crystal	symmetry	case	theory	remark	result
MnSn2	I4/mcm, no. 140	-	r2SCAN	-	mean Mn Bader volume 14.5 Å3; mean Sn Bader volume 25.2 Å3
Ta2Ti2GeSi	P4mm, no. 99	using the Ta2V2GeSi cell parameters	AM05	-	N(E) within ~0.2 eV of E_F 0.562 states/eV per atom
orthorhombic CaMnO3	-	-	r2SCAN+U	-	percentage change in lattice constant a for a volume change of 1% 0.36; per cent change in b-axis length for a unit-cell volume change of 1 per cent 0.33; percentage lattice strain Δc/c at 1% volume dilatation 0.31
Sr3ZrTi2O9	P-3m1, no. 164	-	PBEsol	without LO-TO splitting	highest Γ-point phonon frequency 845 cm-1
LiPtF5	C2/c, no. 15	-	r2SCAN + spin-orbit coupling	-	valence-band spin splitting Δ_v 0.00 meV; valence-band spin-splitting constant 0.00 eV Å; CB spin splitting 0.00 meV; conduction band spin splitting parameter α_c 0.00 eV Å
Ni4OsTa3Te4	P2/m, no. 10	-	r2SCAN+rVV10	-	V/N 19.1 A^3/atom
MgSb2	Immm, no. 71	-	r2SCAN+rVV10	-	bare plasma frequency ω_pl 5.41 eV; rms electron group velocity at E_F 8.67 ×10⁵ m/s; ρ_0λ product 16.3 ×10⁻¹⁶ Ω m²; minimum plasma frequency 4.84 eV; ω_p,max 6.34 eV; ρ_0λ along the best axis 12.6 ×10⁻¹⁶ Ω m²
Lu(OH)2Cl	Pnma, no. 62	at T = 300 K	r2SCAN+rVV10	-	cubic anharmonic force as a percentage of the harmonic force at classical thermal displacements 17
BaMg2PtIn	I4mm	-	r2SCAN	metallic, and in good metals electrons carry most of the heat	bulk-to-shear modulus ratio 3.12; v_l 3.27 km/s; v_t 1.55 km/s; Debye sound velocity v_D 1.74 km/s; θ_D 175 K; minimum lattice thermal conductivity 0.40 W/(m K)
Ca2AuZn4Ga3	P-4m2, no. 115	-	r2SCAN	-	bare plasma frequency ω_pl 5.74 eV; rms electron group velocity at E_F 7.90 ×10⁵ m/s; ρ_0λ product 12.1 ×10⁻¹⁶ Ω m²; minimum plasma frequency 5.12 eV; ω_p,max 6.03 eV; ρ_0λ along the best axis 10.7 ×10⁻¹⁶ Ω m²
BaCdS2	R-3m	-	HSE06	-	computed smallest direct gap 3.600 eV
La4SiSeS2	P2/m, no. 10	-	r2SCAN+rVV10	-	EFG V_zz (Si) 0.18 ×10²¹ V/m²; Si quadrupolar asymmetry parameter η_Q 0.02; EFG V_zz (Se) -2.41 ×10²¹ V/m²; Se quadrupolar asymmetry parameter η_Q 0.58
In2V2O7	C2/m, no. 12	-	r2SCAN+U, with HSE06's ε∞	-	ε_s 27.0
Ru5PdGa6	Immm	-	r2SCAN	-	worst-axis ρ_0λ 13.8 ×10⁻¹⁶ Ω m²
CrMnAsP	P2_1, no. 4	periodic 2/2 multilayer	PBEsol+DMFT	-	highest long-lived on-site d-electron moment in the paramagnetic (PM) phase 1.377 Bohr magnetons; maximum short-time (τ = 0) d-shell moment 2.318 Bohr magnetons; quasiparticle mass enhancement 2.188
L12 ScAl3	-	-	r2SCAN+rVV10	-	work of adhesion to Al(111) (r2SCAN+rVV10) 2.42 J m⁻²; interfacial energy γ with the aluminum (111) surface calculated using r2SCAN+rVV10 0.19 J m⁻²; wetting ratio W_ad/2γ with Al(111) (r²SCAN+rVV10) 1.103